PBEsol run on ε-Cu3Sn in Pmmn finished: conventional cell volume (8 atoms) = 110.8 Å³
r2SCAN run on Fe5Co2Ni5 in C2/m finished: conventional cell volume = 267.9 Å³, number of formula units Z = 2
r2SCAN run on HfZrAu in I4mm finished: conventional cell volume (Z = 2) = 124.4 Å³, volume per atom = 20.74 Å³
r2SCAN run on K2SO4 in I4/mmm finished: conventional cell volume = 176.8 Å³, number of formula units Z = 2
LAK run on ScYAl2O6 in P-3m1 finished: conventional cell volume = 112.4 Å³, number of formula units Z = 1
r2SCAN run on Np2Rh3Pt3 in Pmmm finished: conventional cell volume = 136.0 Å³, number of atoms in the cell = 8, volume per atom = 17.00 Å³
optB86b-vdW run on YLi4Ag in F-43m finished: conventional cell volume (24 atoms) = 442.5 Å³
PBEsol run on Ag2HgSnSe4 in I-42m finished: conventional cell volume (Z = 2) = 437.5 Å³
r2SCAN run on Cu2InGaTe4 in I-42m finished: conventional cell volume = 460.5 Å³, number of formula units Z = 2, volume per atom = 28.78 Å³
r2SCAN run on HfSiSe in P4/nmm finished: conventional cell volume (Z = 2) = 115.2 Å³
rev-vdW-DF2 run on MoSn2S6 in C2/m finished: conventional cell volume = 387.3 Å³, number of atoms in the cell = 18
r2SCAN run on LiMg2TaN3F in Amm2 finished: conventional cell volume (Z = 2) = 157.0 Å³
r2SCAN+rVV10 run on CuSeS3 in P21 finished: conventional cell volume = 1690 Å³, number of formula units Z = 16
SevenNet-l3i5+D3(BJ) (machine-learned potential) run on PbCaTi2O6 in I-42m finished: conventional cell volume (Z = 2) = 234.8 Å³
PBEsol run on Cd3SnMgSe5 in R3m finished: conventional cell volume (hexagonal axes, Z = 3) = 681.8 Å³
r2SCAN+rVV10 run on SnPo in R-3m finished: conventional cell volume (hexagonal axes) = 426.8 Å³, number of formula units Z = 6
LDA run on B1 AgBr finished: conventional cell volume = 174.5 Å³, number of formula units Z = 4
r2SCAN run on Co3RhSn3Ge3Te6 in R-3 finished: conventional cell volume (hexagonal axes) = 2196 Å³, number of formula units Z = 6, volume per atom = 22.88 Å³
r2SCAN run on β′-AgZn in Pm-3m finished: conventional cell volume (Z = 1) = 31.02 Å³
r2SCAN run on Ag2BeGeO4 in Pc finished: conventional cell volume = 189.9 Å³, number of atoms in the cell = 16
r2SCAN run on LaB7C3N4 in P63/m finished: conventional cell volume (Z = 2) = 381.9 Å³
CHGNet 0.3.0 (machine-learned potential) run on Pt4GeSi in P-6m2 finished: conventional cell volume = 93.81 Å³, number of formula units Z = 1
PBEsol run on ordered Ga0.75Al0.25P0.25As0.75 in P3m1 finished: conventional cell volume (8 atoms) = 176.3 Å³, volume per atom = 22.04 Å³
r2SCAN+rVV10 run on Li2V5F12 in C2/m finished: conventional cell volume = 439.7 Å³, number of formula units Z = 2, volume per atom = 11.57 Å³
r2SCAN run on CaZrIr2 in P4/mmm finished: conventional cell volume = 75.27 Å³, number of formula units Z = 1
BLYP run on Ba3Mg3AsP2H3 in R3 finished: conventional cell volume (hexagonal axes, Z = 3) = 842.5 Å³, volume per atom = 23.40 Å³
MS-B86bl run on Ti2Mg in C2/m finished: conventional cell volume (6 atoms) = 114.6 Å³
r2SCAN run on In5GaAlN7 in R3m finished: conventional cell volume (hexagonal axes, Z = 3) = 485.9 Å³
r2SCAN run on KPtCd4As2 in R-3m finished: conventional cell volume (hexagonal axes, 24 atoms) = 611.8 Å³
r2SCAN+rVV10 run on KAu6In4 in P-6m2 finished: conventional cell volume (Z = 1) = 238.7 Å³
r2SCAN+rVV10 run on WHfSSe2Te in P3m1 finished: conventional cell volume = 280.2 Å³, number of atoms in the cell = 12, volume per atom = 23.35 Å³
PET-OMat-S+D3(BJ) (machine-learned potential) run on MgZnO2 in R3m finished: conventional cell volume (hexagonal axes) = 144.2 Å³, number of formula units Z = 3